{"formula": "TiSnO3", "sg": "P21/m", "case": "Al on Ti's site", "xc": "r2SCAN+rVV10 with HSE06 band edges", "unpaired electron count at charge +1": 0.00, "unpaired electron count at charge 0": 1, "unpaired electron count at charge -1": 0.00}
{"formula": "Ba5 Sn1 Te6", "sg": "C2/m", "case": "Ba vacancy (VBa), Wyckoff site 2a, x = 0, y = 0, z = 0", "xc": "r2SCAN+rVV10 with HSE06 band edges", "remark": "further charges may be stable", "unpaired electron count at charge +4": 0.00, "unpaired electron count at charge +2": 0.00, "unpaired electron count at charge -1": 1, "unpaired electron count at charge -2": 0.00}
{"formula": "Ge2ON2", "sg": "Cmc21", "case": "Ni on Ge's site", "xc": "r2SCAN with HSE06 band edges", "unpaired electron count at charge +1": 5, "unpaired electron count at charge 0": 4, "unpaired electron count at charge -1": 3, "unpaired electron count at charge -2": 2}
{"formula": "Ca2 Ge7 O16", "sg": "P-4b2", "case": "Ge on the Ca site (GeCa)", "xc": "r2SCAN with HSE06 band edges", "remark": "further charges may be stable", "unpaired electron count at charge +2": 0.00, "unpaired electron count at charge +1": 1, "unpaired electron count at charge 0": 0.00}
{"formula": "chalcopyrite CuBSe2", "sg": "I-42d", "case": "Co substituting for Cu (CoCu)", "xc": "r2SCAN with HSE06 band edges", "unpaired electron count at charge +1": 3, "unpaired electron count at charge 0": 2, "unpaired electron count at charge -1": 1}
{"formula": "SrCa5O6", "sg": "C2/m", "case": "N on O's site, site 4i at 0.26 0 0.74", "xc": "r2SCAN with HSE06 band edges", "remark": "further charges may be stable", "unpaired electron count at charge +3": 0.00, "unpaired electron count at charge +1": 2, "unpaired electron count at charge 0": 1, "unpaired electron count at charge -1": 0.00}
{"formula": "Se2 Te1 Y2", "sg": "Immm", "case": "Y vacancy (VY)", "xc": "r2SCAN+rVV10 with HSE06 band edges", "unpaired electron count at charge +3": 0.00, "unpaired electron count at charge +2": 1, "unpaired electron count at charge +1": 0.00, "unpaired electron count at charge -2": 1, "unpaired electron count at charge -3": 0.00}
{"formula": "ordered Sc0.25Al0.75N", "sg": "Cm", "case": "Al vacancy (VAl), Wyckoff site 2a, x = 0.24, y = 0, z = 0.9", "xc": "r2SCAN with HSE06 band edges", "unpaired electron count at charge -3": 0.00}
{"formula": "Be3 Te4 Zn1", "sg": "P-43m", "case": "Zn on the Te site (ZnTe)", "xc": "r2SCAN with HSE06 band edges", "unpaired electron count at charge +2": 0.00, "unpaired electron count at charge +1": 1, "unpaired electron count at charge 0": 0.00, "unpaired electron count at charge -1": 1, "unpaired electron count at charge -2": 0.00}
{"formula": "Ba2 N8 Si5", "sg": "Pmn21", "case": "N vacancy (VN), Wyckoff site 2a, x = 0, y = 0.8, z = 0.84", "xc": "r2SCAN with HSE06 band edges", "unpaired electron count at charge +2": 1, "unpaired electron count at charge +1": 0.00, "unpaired electron count at charge 0": 1, "unpaired electron count at charge -1": 0.00}
{"formula": "Bi10 Mo3 O24", "sg": "C2", "case": "Mo on the Bi site (MoBi), multiplicity 4, Wyckoff letter c, fractional position 0.24, 0.48, 0.81", "xc": "r2SCAN with HSE06 band edges", "remark": "From another starting structure this defect rearranged the whole cell, so a lower form exists, its energies are upper limits, and its levels may be wrong", "unpaired electron count at charge +3": 0.00, "unpaired electron count at charge +2": 1, "unpaired electron count at charge 0": 3}
{"formula": "GaAlO3", "sg": "R32", "case": "Cl on O's site, site 9d at 0.32 0 0", "xc": "r2SCAN with HSE06 band edges", "remark": "further charges may be stable", "unpaired electron count at charge +1": 0.00, "unpaired electron count at charge 0": 1}
{"formula": "ZrGeO4", "sg": "I41/a", "case": "Nb on Zr's site", "xc": "r2SCAN with HSE06 band edges", "unpaired electron count at charge +1": 0.00, "unpaired electron count at charge 0": 1}
{"formula": "YZnPO", "sg": "R-3m", "case": "O vacancy", "xc": "r2SCAN with HSE06 band edges", "remark": "further charges may be stable", "unpaired electron count at charge +2": 0.00, "unpaired electron count at charge +1": 1, "unpaired electron count at charge 0": 0.00}
{"formula": "2H-molybdenum disulfide", "case": "Na substituting for Mo (NaMo)", "xc": "r2SCAN+rVV10 with HSE06 band edges", "remark": "further charges may be stable", "unpaired electron count at charge 0": 1, "unpaired electron count at charge -3": 0.00}
{"formula": "CaIrO3-type magnesium metagermanate", "case": "N substituting for O (NO), Wyck. 8f, x/a = 0, y/b = 0.37, z/c = 0.56", "xc": "r2SCAN with HSE06 band edges", "unpaired electron count at charge +2": 1, "unpaired electron count at charge +1": 0.00, "unpaired electron count at charge 0": 1, "unpaired electron count at charge -1": 0.00}
{"formula": "3R-molybdenum diselenide", "case": "interstitial H (H_{i})", "xc": "r2SCAN+rVV10 with HSE06 band edges", "unpaired electron count at charge +1": 0.00, "unpaired electron count at charge 0": 1}
{"formula": "S2 Sr3 Te1", "sg": "Immm", "case": "S vacancy (VS)", "xc": "r2SCAN+rVV10 with HSE06 band edges", "remark": "further charges may be stable", "unpaired electron count at charge +2": 0.00, "unpaired electron count at charge +1": 1, "unpaired electron count at charge 0": 0.00}
{"formula": "O24 P6 Sr1 Zr4", "sg": "R-3", "case": "Al substituting for Zr (AlZr), multiplicity 6, Wyckoff letter c, fractional position 0, 0, 0.15", "xc": "r2SCAN with HSE06 band edges", "remark": "further charges may be stable", "unpaired electron count at charge 0": 1, "unpaired electron count at charge -1": 0.00}
{"formula": "K2MgH4", "sg": "I4/mmm", "case": "Mn on Mg's site", "xc": "r2SCAN with HSE06 band edges", "unpaired electron count at charge +3": 2, "unpaired electron count at charge 0": 5, "unpaired electron count at charge -1": 4}
{"formula": "MgZnSeS", "sg": "P3m1", "case": "F on Se's site", "xc": "r2SCAN with HSE06 band edges", "remark": "further charges may be stable", "unpaired electron count at charge +1": 0.00, "unpaired electron count at charge 0": 1}
{"formula": "t-lanthanum niobate", "case": "Nb self-interstitial (Nb_{i})", "xc": "r2SCAN with HSE06 band edges", "remark": "further charges may be stable", "unpaired electron count at charge +5": 0.00, "unpaired electron count at charge +3": 0.00, "unpaired electron count at charge +2": 1, "unpaired electron count at charge +1": 0.00, "unpaired electron count at charge 0": 1}
{"formula": "Fr2ZrW3O12", "sg": "C2", "case": "interstitial O", "xc": "r2SCAN with HSE06 band edges", "unpaired electron count at charge +3": 1, "unpaired electron count at charge +2": 0.00, "unpaired electron count at charge +1": 1, "unpaired electron count at charge 0": 0.00, "unpaired electron count at charge -2": 0.00}
{"formula": "M'-type lutetium tantalate", "case": "Ta self-interstitial (Ta_{i})", "xc": "r2SCAN with HSE06 band edges", "unpaired electron count at charge -1": 0.00}